Computed values

We ran MS1 on KAu [P-6m2] and found that its unit-cell volume (2 atoms) is 78.41 Å³. When VTiGe [P-62m, hexagonal] is calculated with MACE-MPA-0 (machine-learned potential), the unit-cell volume is 137.1 Å³, the number of formula units Z is 3 and the volume per atom is 15.23 Å³. When Ga2CrTe4 [P-3m1] is calculated with r²SCAN+rVV10, the unit-cell volume (Z = 1) is 206.3 Å³. We ran r²SCAN on Cs6K6Ge8Ta6Si4O45 [P3, trigonal] and found that its unit-cell volume (75 atoms) is 1196 Å³ and its volume per atom is 15.95 Å³. When IrCuZn2 [Pmmn, orthorhombic] is calculated with r²SCAN, the unit-cell volume is 104.8 Å³ and the number of formula units Z is 2. We ran GGA-PBE on Sc2Ni2Sn [P4/mbm, tetragonal] and found that its unit-cell volume (10 atoms) is 172.3 Å³ and its volume per atom is 17.23 Å³. When CsRbLi2Zn2O4 [C222, orthorhombic] is calculated with rMS-RPBEl, the unit-cell volume (20 atoms) is 312.9 Å³ and the volume per atom is 15.64 Å³. When Ta3Se4 [C2/m] is calculated with GGA-PBE, the unit-cell volume (Z = 2) is 279.1 Å³.